PdPbF₆ (R3̄m) by r2SCAN => unit-cell volume (hexagonal axes) 321.4 Å³, number of formula units Z 3
RhPd₄Ni₄ (I4/mmm) by PET-OMat-S (machine-learned potential) => volume of the unit cell 240.2 Å³, number of atoms in the cell 18
Al₂CO (R3̄m) by PBEsol => unit cell volume (hexagonal axes, Z = 6) 238.8 Å³
Th2Sb2N (P-3m1) by r2SCAN => conventional cell volume 136.3 Å³, number of atoms in the cell 5
Sc(NH₃)₂Cl₃ (P1̄) by r²SCAN+rVV10 => volume of the conventional unit cell (48 atoms) 632.6 Å³
Y₂Mg₃Si₂ (P1̄) by PBEsol => cell volume 150.7 Å³, number of atoms in the cell 7
Mg₅Y (Cmmm) by PBEsol => cell volume (Z = 2) 288.1 Å³, volume per atom 24.01 Å³
BaV₃(PO₄)₂F₂ (C2) by r²SCAN+U => cell volume (32 atoms) 403.5 Å³
PdCo (P3̄m1) by PBE => unit-cell volume (4 atoms) 53.28 Å³
CaNi3Al2 (P6/mmm) by vdW-DF3-opt1 => cell volume 88.29 Å³, number of atoms in the cell 6
ZnGeSb (P3̄m1) by r²SCAN+SOC => unit-cell volume (Z = 2) 160.9 Å³
SrH2 (Fm-3m) by PBE => unit cell volume 202.9 Å³, number of formula units Z 4, volume per atom 16.91 Å³
NiCo2Si3 (P4/mmm) by PBEsol => cell volume V 63.31 Å³, number of formula units Z 1, volume per atom 10.55 Å³
Tl₂HfI₆ (R3̄) by r²SCAN+rVV10 => unit cell volume (hexagonal axes) 1078 Å³, number of formula units Z 3, volume per atom 39.94 Å³
Ni₃Ti₂Te₃O₁₆ (Cm) by r²SCAN+U => conventional cell volume (Z = 2) 578.9 Å³, volume per atom 12.06 Å³
ordered GaTe₀.₅Se₀.₅ (P6̄m2) by PBE+D3(BJ) => volume of the unit cell 217.5 Å³, number of atoms in the cell 8, volume per atom 27.19 Å³